Computed values

Formula, Space group, Case, Theory, Remark, Result, measured
Ca2Al2SiO7, P21, -, DFT (r2SCAN), signs depend on the cell's orientation, ions' part of the Pockels coefficient (r43) 0.34 pm/V; ions' part of the Pockels coefficient (r52) -0.20 pm/V; ions' part of the Pockels coefficient (r12) -0.15 pm/V; ions' part of the Pockels coefficient (r32) -0.28 pm/V; ions' part of the Pockels coefficient (r63) -0.10 pm/V; ions' part of the Pockels coefficient (r41) -0.08 pm/V, -
Ca3BeN2O, P4/mmm, -, DD-r²SCANH, -, calculated smallest direct gap 2.994 eV, -
CuSeO4·5H2O, P-1, "(01-1) slab, O (out of O2H) termination above H, OH, OH (out of O2H) and OH, from the bulk band edges", r²SCAN+rVV10, -, surface electron affinity 4.98 eV, -
15R-ZnS, -, +3% biaxial strain in the (0001) plane, DFT-LDA, -, "hole mass (harmonic mean over directions) 0.386 m_e; energy relative to the unstrained cell 16.63 meV/atom; mean in-plane stress, positive in tension 4.499 GPa", "unstrained ZnS (wurtzite, P63mc): hole mass 0.6 m_e"
Rh3PdGa2, Pmc21, -, DFT (r2SCAN), -, bulk modulus 210 GPa, -
Mg5Cu3, P4/mmm, -, DFT (r2SCAN), "metallic, and in good metals electrons carry most of the heat", bulk over shear modulus 1.55; longitudinal sound speed 5.43 km/s; transverse sound speed 3.20 km/s; mean sound speed 3.54 km/s; Debye temperature 411 K; minimum lattice thermal conductivity 1.0 W/(m K), -
hexagonal vanadium aluminum carbide (0001)/rhombohedral bismuth telluride (0001), -, -, r²SCAN+rVV10, -, shortest distance across 2.59 Å, -
SrGaTaO5, C2/c, Fe atom occupying a Ta lattice site, hybrid DFT (HSE06), -, transition level above valence band (-2/-3) 4.63 eV; transition level below conduction band (-2/-3) 0.59 eV, -
V3SiC, Cmcm, "single Si ↔ V site swap, charge: 0", DFT (r2SCAN), -, energy to exchange two nearby atoms 4.49 eV, -
K4CdAs2, R-3m, -, hybrid DFT (HSE06), -, electronic permittivity 4.63; refractive index 2.15; birefringence 0.376; reflectance below the gap 0.134; electronic polarisability 34.4 Å³ per formula unit, -
LiB13C2, Imma, "missing B atom, site 4e at 0 0.25 0.86, in the growth that favours it most", r²SCAN with HSE06 band edges, further charges may be stable, formation energy with Fermi level in mid gap 1.52 eV, -
La2PtCu3Sn4, P-4m2, -, DFT (r2SCAN), -, permittivity at 633 nm (ε1) -2.7; permittivity at 633 nm (ε2) 19, -
Nb6VSn, Pm-3, -, DFT (r2SCAN), -, log moment slope with log volume 4.33; hydrostatic bulk modulus 170 GPa, -
Ca3Co2Ge4, C2/m, -, DFT (r2SCAN), -, states at the Fermi level 0.46 per eV per atom, -
ZnSe, -, neutral missing Zn atom, r²SCAN+rVV10, -, change of the net moment by a vacancy 0.00 μB, -
SrNb2, Pmma, -, DFT (r2SCAN), the magnetic order is undecided, largest atomic moment 0.07 μB; magnetisation 0.01 T, -